- Hf₂MnPt₉ (P4/mmm, no. 123): DFT-r2SCAN states at the Fermi level 0.53 per eV per atom
- HfTaFe₂ (P4/mmm, no. 123): DFT-r2SCAN states at the Fermi level 0.59 per eV per atom
- VRuRhAl (F4̄3m, no. 216): DFT-r2SCAN states at the Fermi level 0.93 per eV per atom
- Y₃RhPt₂In₂Ge (Amm2, no. 38): DFT-r2SCAN states at the Fermi level 0.57 per eV per atom
- BaIn₃Al (I4mm, no. 107): DFT-r2SCAN states at the Fermi level 0.20 per eV per atom
- PtSeCl (P42/mmc): DFT-r2SCAN states at the Fermi level 0.20 per eV per atom
- Lu₅Rh₄Ge₁₀ (P4/mbm, no. 127): DFT-r2SCAN states at the Fermi level 0.34 per eV per atom
- Y₄Pd₃Al (Pmm2, no. 25): DFT-r2SCAN states at the Fermi level 0.64 per eV per atom
- YPtGa₂Al₄ (P4/mmm, no. 123): DFT-r2SCAN states at the Fermi level 0.18 per eV per atom
- TiNb₂Ga (P4/mmm, no. 123): DFT-r2SCAN states at the Fermi level 0.99 per eV per atom
- La8Si5Sb (I-4): DFT-r2SCAN states at the Fermi level 0.71 per eV per atom
- Mg₄Rh₂Cu (R3̄m, no. 166): DFT-r2SCAN states at the Fermi level 0.33 per eV per atom
- Sr₂Pd₃AgAl₄ (P4̄m2, no. 115): DFT-r2SCAN states at the Fermi level 0.52 per eV per atom
- RhPt5Cu2 (Pbam): DFT-r2SCAN states at the Fermi level 0.69 per eV per atom
- Ta₄W₃Ru (Pmmm, no. 47): DFT-r2SCAN states at the Fermi level 0.40 per eV per atom
- HfZrCu₄Al₂ (P6̄m2, no. 187): DFT-r2SCAN states at the Fermi level 0.33 per eV per atom